Simulation summary

InSiS3 (P-31m), electrons | HSE06 + spin-orbit coupling | thermopower S with 1e+18 carriers/cm³ at 300 K: -304 uV/K | thermopower S with 1e+19 carriers/cm³ at 300 K: -128 uV/K | thermopower S with 1e+20 carriers/cm³ at 300 K: -36 uV/K
BaLaNbO5 (P-1) | r2SCAN meta-GGA | calculated density: 5.89 g/cm^3 | signed distance to the hull of all other phases (positive above): 38 meV per atom | cohesive energy E_c: 6.66 eV/atom
BeCaO2 (I-42d), (001) biaxial strain, ε = +0.5% | revTPSS | median of the energy distribution of optical transitions: 9.286 eV | strain energy per atom: 0.371 meV per atom | avg. in-plane stress (+ = tension): 1.308 GPa
CaAl2SiO6 (Cc), Cd substituting for Al (4-fold site), 1 in 8 | r²SCAN+D3(BJ) | total spin moment per cell: 1 μB | largest local magnetic moment (spin contribution): 0.610 μB
Ga2AlN3 (P31m) | r2SCAN meta-GGA | lowest zone-centre optic mode frequency (negative when imaginary): 164.0 cm^-1 | average lattice thermal conductivity at 300 K: 126.5 W m⁻¹ K⁻¹ | κ_L perpendicular to c at 300 K: 129.1 W m⁻¹ K⁻¹ | lattice contribution to the c-axis thermal conductivity at 300 K: 121.5 W m⁻¹ K⁻¹ | isotopically pure lattice thermal conductivity κ_pure at 300 K, averaged over x, y and z: 134.7 W m⁻¹ K⁻¹
Y2Pd2In(100) slab (P4/mbm), thickness t = 7.7 Å | GGA-PBEsol | surface energy: 1.47 J/m²
Ba2Au3InAl4 (P-4m2) | r2SCAN meta-GGA | shear elastic modulus: 31.2 GPa | Young's modulus: 81.2 GPa | Poisson's ratio: 0.30 | calculated density: 7.73 g/cm^3 | hydrostatic bulk modulus: 68.9 GPa | A_U: 0.54
WNi2Rh2 (C2/m) | r2SCAN meta-GGA | wavelength at the reflectance minimum: 500 nm | dip reflectance: 62 %
dysprosium hexacyanocobaltate(III) (P63/mmc) | r2SCAN meta-GGA | high-frequency edge of the phonon DOS: 2265 cm^-1 | mean phonon frequency: 589 cm^-1 | Debye temperature from the first moment of the phonon density of states: 1131 K | largest gap in the phonon spectrum: 1602 cm^-1 | phonon zero-point energy E_ZP: 109.6 meV per atom | c_v at 298 K: 0.633 J/(g K)
rosiaite (lead metaantimonate) | GGA-PBEsol (remark: doubtful) | birefringence n_∥ − n_⊥ relative to the optic axis: -0.043
Ru2IrGa3 (P4/mmm) | r2SCAN meta-GGA | bare Drude plasma energy: 6.54 eV | smallest eigenvalue of the unscreened plasma frequency tensor: 5.98 eV | ħω of the lowest plasmon: 19.68 eV | fraction of incident sunlight absorbed by an opaque specimen: 41 % | luminous transmittance of a 10 nm thick film: 39 % | spectral width of the hyperbolic regime: 0.00 eV
ZrAu2Al (P63/mmc), biaxially strained by -2.4% in the (0001) plane, cell otherwise fixed | HSE06 hybrid DFT | density of states within about 0.2 eV of the Fermi energy: 0.372 states/eV per atom